Ba2Sn3O8 (C2/m) by r²SCAN -> interband spacing to the next-higher band at the electron band edge 3.32 eV, minimum energy spacing between the highest and second-highest valence bands near the band edge 0.32 eV, effective hole mass m_h* along the direction of smallest mass 1.49 m0, hole effective mass in the heaviest direction 17.07 m0, abs(E_v↑ − E_v↓) 0.00 eV, energy separation to the next band at the valence band maximum 0.55 eV